crystal; space group; case; theory; remark; result
kurgantaite (SrCaB5O9Cl·H2O); -; conduction electrons; r²SCAN+SOC; -; "max. power factor/τ (T = 300 K) 3.1 ×10¹⁰ W/(m K² s); max. power factor/τ (T = 600 K) 8.4 ×10¹⁰ W/(m K² s); max. power factor/τ (T = 900 K) 15 ×10¹⁰ W/(m K² s)"
sanmartinite (ZnWO4); -; conduction electrons; HSE06+SOC; -; "max. power factor/τ (T = 300 K) 5.1 ×10¹⁰ W/(m K² s); max. power factor/τ (T = 600 K) 14 ×10¹⁰ W/(m K² s); max. power factor/τ (T = 900 K) 21 ×10¹⁰ W/(m K² s)"
orthorhombic K2AgP; Cmcm; conduction electrons; r²SCAN+SOC; -; "max. power factor/τ (T = 300 K) 4.0 ×10¹⁰ W/(m K² s); max. power factor/τ (T = 600 K) 13 ×10¹⁰ W/(m K² s); max. power factor/τ (T = 900 K) 28 ×10¹⁰ W/(m K² s)"
tetragonal Cu3PO4; I-42m; valence-band holes; HSE06+SOC; -; "max. power factor/τ (T = 300 K) 19 ×10¹⁰ W/(m K² s); max. power factor/τ (T = 600 K) 29 ×10¹⁰ W/(m K² s); max. power factor/τ (T = 900 K) 30 ×10¹⁰ W/(m K² s)"
tetragonal Pb4Zr3TiO12; I4mm; conduction electrons; HSE06+SOC; -; peak τ-scaled power factor σS²/τ at 900 K under the constraint abs(S) ≥ 100 μV K⁻¹ 13 ×10¹⁰ W/(m K² s)
monoclinic CuInMo2O8; C2/c; valence-band holes; HSE06+SOC; -; "max. power factor/τ (T = 300 K) 11 ×10¹⁰ W/(m K² s); max. power factor/τ (T = 600 K) 16 ×10¹⁰ W/(m K² s); max. power factor/τ (T = 900 K) 18 ×10¹⁰ W/(m K² s)"
monoclinic Ca3Ga2Ge4O14; C2; conduction electrons; r²SCAN+SOC; -; "max. power factor/τ (T = 300 K) 2.6 ×10¹⁰ W/(m K² s); max. power factor/τ (T = 600 K) 7.1 ×10¹⁰ W/(m K² s); max. power factor/τ (T = 900 K) 13 ×10¹⁰ W/(m K² s)"
K2Sn(OH)6; R-3; holes; r²SCAN+SOC; The holes are so heavy that they may hop rather than move in bands, which the calculation assumes; "max. power factor/τ (T = 300 K) 16 ×10¹⁰ W/(m K² s); max. power factor/τ (T = 600 K) 18 ×10¹⁰ W/(m K² s); max. power factor/τ (T = 900 K) 17 ×10¹⁰ W/(m K² s)"
monoclinic BS2F3; C2/c; valence-band holes; HSE06+SOC; -; "max. power factor/τ (T = 300 K) 24 ×10¹⁰ W/(m K² s); max. power factor/τ (T = 600 K) 49 ×10¹⁰ W/(m K² s); max. power factor/τ (T = 900 K) 67 ×10¹⁰ W/(m K² s)"
tetragonal LuB2C2; P4/mbm; conduction electrons; HSE06+SOC; -; "max. power factor/τ (T = 300 K) 1.2 ×10¹⁰ W/(m K² s); max. power factor/τ (T = 600 K) 3.7 ×10¹⁰ W/(m K² s); max. power factor/τ (T = 900 K) 6.3 ×10¹⁰ W/(m K² s)"
tetragonal BaMgSi; P4/nmm; conduction electrons; HSE06+SOC; -; "max. power factor/τ (T = 300 K) 1.0 ×10¹⁰ W/(m K² s); max. power factor/τ (T = 600 K) 4.8 ×10¹⁰ W/(m K² s); max. power factor/τ (T = 900 K) 11 ×10¹⁰ W/(m K² s)"
tetragonal SrCaMo2O8; I-4m2; valence-band holes; HSE06+SOC; The holes are so heavy that they may hop rather than move in bands, which the calculation assumes; "max. power factor/τ (T = 300 K) 23 ×10¹⁰ W/(m K² s); max. power factor/τ (T = 600 K) 36 ×10¹⁰ W/(m K² s); max. power factor/τ (T = 900 K) 39 ×10¹⁰ W/(m K² s)"
Ba3MoO6; P21/c; holes; r²SCAN+SOC; The holes are so heavy that they may hop rather than move in bands, which the calculation assumes; "max. power factor/τ (T = 300 K) 12 ×10¹⁰ W/(m K² s); max. power factor/τ (T = 900 K) 14 ×10¹⁰ W/(m K² s)"
orthorhombic Li4SnS4; -; valence-band holes; r²SCAN+SOC; -; "max. power factor/τ (T = 300 K) 8.4 ×10¹⁰ W/(m K² s); max. power factor/τ (T = 600 K) 18 ×10¹⁰ W/(m K² s); max. power factor/τ (T = 900 K) 23 ×10¹⁰ W/(m K² s)"
triclinic Sb8Se3S9; P-1; valence-band holes; r²SCAN+SOC; The undoped crystal's own electrons and holes change the coefficient by 10 μV/K or more up to 10¹⁸ per cm³ at 900 K, and the second set's often at heavier doping and lower temperature too. Those values hang on the gap, and on giving electrons and holes the same relaxation time. r2SCAN usually makes a gap too narrow. In the DFT code and without spin-orbit coupling, HSE06 gives these bands a gap of 1.68 eV; "max. power factor/τ (T = 300 K) 7.7 ×10¹⁰ W/(m K² s); max. power factor/τ (T = 600 K) 15 ×10¹⁰ W/(m K² s); max. power factor/τ (T = 900 K) 19 ×10¹⁰ W/(m K² s)"
rhombohedral Bi2Se2S; R3m; valence-band holes; HSE06+SOC; -; "max. power factor/τ (T = 300 K) 17 ×10¹⁰ W/(m K² s); max. power factor/τ (T = 600 K) 42 ×10¹⁰ W/(m K² s); max. power factor/τ (T = 900 K) 75 ×10¹⁰ W/(m K² s)"
orthorhombic Zr2SeS3; Pmn2_1; valence-band holes; r²SCAN+SOC; The undoped crystal's own electrons and holes change the coefficient by 10 μV/K or more up to 10¹⁸ per cm³ at 900 K, and the second set's often at heavier doping and lower temperature too. Those values hang on the gap, and on giving electrons and holes the same relaxation time. r2SCAN usually makes a gap too narrow. HSE06 gives these bands a gap of 1.45 eV; "max. power factor/τ (T = 300 K) 11 ×10¹⁰ W/(m K² s); max. power factor/τ (T = 600 K) 29 ×10¹⁰ W/(m K² s); max. power factor/τ (T = 900 K) 46 ×10¹⁰ W/(m K² s)"
monoclinic TaAs2; C2/m; valence-band holes; HSE06+SOC; -; "max. power factor/τ (T = 300 K) 13 ×10¹⁰ W/(m K² s); max. power factor/τ (T = 600 K) 26 ×10¹⁰ W/(m K² s); max. power factor/τ (T = 900 K) 36 ×10¹⁰ W/(m K² s)"
CuRhS2; R-3m; electrons; r²SCAN+SOC; The undoped crystal's own electrons and holes change the coefficient by 10 μV/K or more up to 10¹⁹ per cm³ at 900 K, and the second set's often at heavier doping and lower temperature too. Those values hang on the gap, and on giving electrons and holes the same relaxation time. r2SCAN usually makes a gap too narrow. HSE06 gives these bands a gap of 1.65 eV; "max. power factor/τ (T = 300 K) 16 ×10¹⁰ W/(m K² s); max. power factor/τ (T = 600 K) 47 ×10¹⁰ W/(m K² s); max. power factor/τ (T = 900 K) 96 ×10¹⁰ W/(m K² s)"
Al11O15N; P1; holes; HSE06+SOC; -; "max. power factor/τ (T = 300 K) 12 ×10¹⁰ W/(m K² s); max. power factor/τ (T = 600 K) 13 ×10¹⁰ W/(m K² s); max. power factor/τ (T = 900 K) 14 ×10¹⁰ W/(m K² s)"
orthorhombic Ca(N3)2; Fddd; conduction electrons; HSE06+SOC; -; "peak τ-scaled power factor σS²/τ at 300 K under the constraint abs(S) ≥ 100 μV K⁻¹ 4.5 ×10¹⁰ W/(m K² s); peak τ-scaled power factor σS²/τ at 600 K under the constraint abs(S) ≥ 100 μV K⁻¹ 16 ×10¹⁰ W/(m K² s)"
TlSe-type InGaSe2; I4/mcm; electrons; HSE06+SOC; -; "max. power factor/τ (T = 300 K) 2.6 ×10¹⁰ W/(m K² s); max. power factor/τ (T = 600 K) 9.6 ×10¹⁰ W/(m K² s); max. power factor/τ (T = 900 K) 19 ×10¹⁰ W/(m K² s)"
wurtzite GaP; P63mc; holes; r²SCAN+SOC; -; "max. power factor/τ (T = 300 K) 6.2 ×10¹⁰ W/(m K² s); max. power factor/τ (T = 600 K) 21 ×10¹⁰ W/(m K² s); max. power factor/τ (T = 900 K) 42 ×10¹⁰ W/(m K² s)"
tetragonal CuGa2AsSe2; I-4m2; valence-band holes; HSE06+SOC; -; peak τ-scaled power factor σS²/τ at 300 K under the constraint abs(S) ≥ 100 μV K⁻¹ 8.0 ×10¹⁰ W/(m K² s)
Ba2MgBi2; Ibam; holes; r²SCAN+SOC; The undoped crystal's own electrons and holes change the coefficient by 10 μV/K or more up to 10¹⁸ per cm³ at 600 K and up to 10¹⁹ at 900 K, and the second set's often at heavier doping and lower temperature too. Those values hang on the gap, and on giving electrons and holes the same relaxation time. r2SCAN usually makes a gap too narrow. HSE06 gives these bands a gap of 0.51 eV; "max. power factor/τ (T = 300 K) 5.8 ×10¹⁰ W/(m K² s); max. power factor/τ (T = 600 K) 17 ×10¹⁰ W/(m K² s); max. power factor/τ (T = 900 K) 27 ×10¹⁰ W/(m K² s)"
orthorhombic Ga2SeS2; Imm2; conduction electrons; r²SCAN+SOC; -; "peak τ-scaled power factor σS²/τ at 300 K under the constraint abs(S) ≥ 100 μV K⁻¹ 2.0 ×10¹⁰ W/(m K² s); peak τ-scaled power factor σS²/τ at 600 K under the constraint abs(S) ≥ 100 μV K⁻¹ 18 ×10¹⁰ W/(m K² s)"
hexagonal MoS2; P-6m2; conduction electrons; HSE06+SOC; -; "max. power factor/τ (T = 300 K) 17 ×10¹⁰ W/(m K² s); max. power factor/τ (T = 600 K) 51 ×10¹⁰ W/(m K² s); max. power factor/τ (T = 900 K) 84 ×10¹⁰ W/(m K² s)"
hexagonal BaCuSb; P6_3/mmc; conduction electrons; HSE06+SOC; -; "peak τ-scaled power factor σS²/τ at 300 K under the constraint abs(S) ≥ 100 μV K⁻¹ 8.0 ×10¹⁰ W/(m K² s); peak τ-scaled power factor σS²/τ at 600 K under the constraint abs(S) ≥ 100 μV K⁻¹ 37 ×10¹⁰ W/(m K² s)"
pyrochlore Bi2Sn2O7; Fd-3m; electrons; HSE06+SOC; -; "peak τ-scaled power factor σS²/τ at 300 K under the constraint abs(S) ≥ 100 μV K⁻¹ 2.8 ×10¹⁰ W/(m K² s); peak τ-scaled power factor σS²/τ at 600 K under the constraint abs(S) ≥ 100 μV K⁻¹ 12 ×10¹⁰ W/(m K² s)"
tetragonal AgMg2AlTe4; I-42m; valence-band holes; r²SCAN+SOC; -; "max. power factor/τ (T = 300 K) 8.1 ×10¹⁰ W/(m K² s); max. power factor/τ (T = 600 K) 21 ×10¹⁰ W/(m K² s); max. power factor/τ (T = 900 K) 30 ×10¹⁰ W/(m K² s)"
monoclinic LiP; P2_1/c; conduction electrons; r²SCAN+SOC; The undoped crystal's own electrons and holes change the coefficient by 10 μV/K or more up to 10¹⁸ per cm³ at 900 K, and the second set's often at heavier doping and lower temperature too. Those values hang on the gap, and on giving electrons and holes the same relaxation time. r2SCAN usually makes a gap too narrow. HSE06 gives these bands a gap of 1.49 eV; "peak τ-scaled power factor σS²/τ at 300 K under the constraint abs(S) ≥ 100 μV K⁻¹ 3.7 ×10¹⁰ W/(m K² s); peak τ-scaled power factor σS²/τ at 600 K under the constraint abs(S) ≥ 100 μV K⁻¹ 21 ×10¹⁰ W/(m K² s)"
orthorhombic Ti3Sn2O10; Cmm2; conduction electrons; HSE06+SOC; -; "max. power factor/τ (T = 300 K) 4.4 ×10¹⁰ W/(m K² s); max. power factor/τ (T = 600 K) 10 ×10¹⁰ W/(m K² s); max. power factor/τ (T = 900 K) 18 ×10¹⁰ W/(m K² s)"